Task: estimate the r²SCAN+rVV10 result for amorphous Sn39In22Zn22Al17 oxide (remark: a learned potential made the glass).
Answer: Cahill-Watson-Pohl minimum thermal conductivity at T = 300 K 0.98 W m⁻¹ K⁻¹, high-T Cahill-Watson-Pohl minimum thermal conductivity 1.1 W m⁻¹ K⁻¹, longitudinal acoustic (LA) sound velocity v_LA 5.37 km s⁻¹ and transverse sound velocity 2.72 km s⁻¹

Task: estimate the r²SCAN+rVV10 result for melt-quenched amorphous Si₀.₃₈C₀.₆₂ (2.567 g/cc) (remark: a learned potential made the glass).
Answer: Cahill-Watson-Pohl minimum thermal conductivity at T = 300 K 1.6 W m⁻¹ K⁻¹, high-T Cahill-Watson-Pohl minimum thermal conductivity 2.4 W m⁻¹ K⁻¹, longitudinal acoustic (LA) sound velocity v_LA 10.1 km s⁻¹ and transverse sound velocity 6.14 km s⁻¹

Q: What does r²SCAN+rVV10 give for an amorphous solid of 34.0% Si, 66.0% Te by atoms (remark: a learned potential made the glass; its conductivities tend to be high)?
A: The Cahill-Watson-Pohl minimum thermal conductivity at T = 300 K is 0.25 W m⁻¹ K⁻¹, the high-T Cahill-Watson-Pohl minimum thermal conductivity is 0.25 W m⁻¹ K⁻¹, the longitudinal acoustic (LA) sound velocity v_LA is 2.31 km s⁻¹ and the transverse sound velocity is 1.30 km s⁻¹.

Task: estimate the r²SCAN+rVV10 result for melt-quenched amorphous Hf₀.₃₉Zr₀.₃₆La₀.₂₅O₁.₇₁N₀.₁₁ (remark: a learned potential made the glass).
Answer: Cahill-Watson-Pohl minimum thermal conductivity at T = 300 K 0.86 W m⁻¹ K⁻¹, high-T Cahill-Watson-Pohl minimum thermal conductivity 0.95 W m⁻¹ K⁻¹, longitudinal acoustic (LA) sound velocity v_LA 4.86 km s⁻¹ and transverse sound velocity 2.47 km s⁻¹

Q: What does r²SCAN+rVV10 give for amorphous Ge46In6Se48 (remark: a learned potential made the glass; its conductivities tend to be high)?
A: The Cahill-Watson-Pohl minimum thermal conductivity at T = 300 K is 0.39 W m⁻¹ K⁻¹, the high-T Cahill-Watson-Pohl minimum thermal conductivity is 0.40 W m⁻¹ K⁻¹, the longitudinal acoustic (LA) sound velocity v_LA is 3.00 km s⁻¹ and the transverse sound velocity is 1.65 km s⁻¹.

Task: estimate the r²SCAN+rVV10 result for melt-quenched amorphous SiO₂-Na₂O-Al₂O₃ (22.7 mol% Na₂O and 19.1 mol% Al₂O₃, balance SiO₂) (remark: a learned potential made the glass).
Answer: Cahill-Watson-Pohl minimum thermal conductivity at T = 300 K 0.95 W m⁻¹ K⁻¹, high-T Cahill-Watson-Pohl minimum thermal conductivity 1.1 W m⁻¹ K⁻¹, longitudinal acoustic (LA) sound velocity v_LA 5.10 km s⁻¹ and transverse sound velocity 2.99 km s⁻¹

Task: estimate the r²SCAN+rVV10 result for melt-quenched amorphous Si₀.₇₂N₀.₀₅H₀.₂₃ (2.150 g/cc) (remark: a learned potential made the glass).
Answer: Cahill-Watson-Pohl minimum thermal conductivity at T = 300 K 1.1 W m⁻¹ K⁻¹, high-T Cahill-Watson-Pohl minimum thermal conductivity 1.3 W m⁻¹ K⁻¹, longitudinal acoustic (LA) sound velocity v_LA 6.92 km s⁻¹ and transverse sound velocity 3.99 km s⁻¹

Q: What does r²SCAN+rVV10 give for melt-quenched amorphous Y₂O₃-SiO₂ (41.8 mol% Y₂O₃, balance SiO₂) (remark: a learned potential made the glass)?
A: The Cahill-Watson-Pohl minimum thermal conductivity at T = 300 K is 1.0 W m⁻¹ K⁻¹, the high-T Cahill-Watson-Pohl minimum thermal conductivity is 1.2 W m⁻¹ K⁻¹, the longitudinal acoustic (LA) sound velocity v_LA is 5.82 km s⁻¹ and the transverse sound velocity is 3.09 km s⁻¹.

Task: estimate the r²SCAN+rVV10 result for melt-quenched amorphous Ge₅₀S₃₉Si₁₁ (remark: a learned potential made the glass; its conductivities tend to be high).
Answer: Cahill-Watson-Pohl minimum thermal conductivity at T = 300 K 0.51 W m⁻¹ K⁻¹, high-T Cahill-Watson-Pohl minimum thermal conductivity 0.54 W m⁻¹ K⁻¹, longitudinal acoustic (LA) sound velocity v_LA 3.73 km s⁻¹ and transverse sound velocity 2.16 km s⁻¹

Q: What does r²SCAN+rVV10 give for amorphous Ti61Ta28Nb6Ba5 oxide (remark: a learned potential made the glass)?
A: The Cahill-Watson-Pohl minimum thermal conductivity at T = 300 K is 0.96 W m⁻¹ K⁻¹, the high-T Cahill-Watson-Pohl minimum thermal conductivity is 1.1 W m⁻¹ K⁻¹, the longitudinal acoustic (LA) sound velocity v_LA is 5.02 km s⁻¹ and the transverse sound velocity is 2.72 km s⁻¹.

Q: What does r²SCAN+rVV10 give for amorphous Sb37Ge27Te36 (remark: a learned potential made the glass; its conductivities tend to be high)?
A: The Cahill-Watson-Pohl minimum thermal conductivity at T = 300 K is 0.29 W m⁻¹ K⁻¹, the high-T Cahill-Watson-Pohl minimum thermal conductivity is 0.30 W m⁻¹ K⁻¹, the longitudinal acoustic (LA) sound velocity v_LA is 2.57 km s⁻¹ and the transverse sound velocity is 1.41 km s⁻¹.

Q: What does r²SCAN+rVV10 give for amorphous Hf60Ti40 oxide (remark: a learned potential made the glass)?
A: The Cahill-Watson-Pohl minimum thermal conductivity at T = 300 K is 0.99 W m⁻¹ K⁻¹, the high-T Cahill-Watson-Pohl minimum thermal conductivity is 1.1 W m⁻¹ K⁻¹, the longitudinal acoustic (LA) sound velocity v_LA is 5.18 km s⁻¹ and the transverse sound velocity is 2.66 km s⁻¹.

Q: What does r²SCAN+rVV10 give for melt-quenched amorphous Ta₂O₅-doped ZrO₂ (4.7 mol% Ta₂O₅) (remark: a learned potential made the glass)?
A: The Cahill-Watson-Pohl minimum thermal conductivity at T = 300 K is 1.1 W m⁻¹ K⁻¹, the high-T Cahill-Watson-Pohl minimum thermal conductivity is 1.2 W m⁻¹ K⁻¹, the longitudinal acoustic (LA) sound velocity v_LA is 5.82 km s⁻¹ and the transverse sound velocity is 2.99 km s⁻¹.

Q: What does r²SCAN+rVV10 give for amorphous Ge21S61Te18 (remark: a learned potential made the glass; its conductivities tend to be high)?
A: The Cahill-Watson-Pohl minimum thermal conductivity at T = 300 K is 0.29 W m⁻¹ K⁻¹, the high-T Cahill-Watson-Pohl minimum thermal conductivity is 0.30 W m⁻¹ K⁻¹, the longitudinal acoustic (LA) sound velocity v_LA is 2.43 km s⁻¹ and the transverse sound velocity is 1.32 km s⁻¹.

Q: What does r²SCAN+rVV10 give for melt-quenched amorphous Al₂O₃-doped HfO₂ (16.3 mol% Al₂O₃) (remark: a learned potential made the glass)?
A: The Cahill-Watson-Pohl minimum thermal conductivity at T = 300 K is 1.0 W m⁻¹ K⁻¹, the high-T Cahill-Watson-Pohl minimum thermal conductivity is 1.2 W m⁻¹ K⁻¹, the longitudinal acoustic (LA) sound velocity v_LA is 5.31 km s⁻¹ and the transverse sound velocity is 2.83 km s⁻¹.

Q: What does r²SCAN+rVV10 give for melt-quenched amorphous In₀.₅₇Ga₀.₃₃Zn₀.₁O₁.₄₅ (remark: a learned potential made the glass)?
A: The Cahill-Watson-Pohl minimum thermal conductivity at T = 300 K is 0.90 W m⁻¹ K⁻¹, the high-T Cahill-Watson-Pohl minimum thermal conductivity is 1.0 W m⁻¹ K⁻¹, the longitudinal acoustic (LA) sound velocity v_LA is 4.88 km s⁻¹ and the transverse sound velocity is 2.47 km s⁻¹.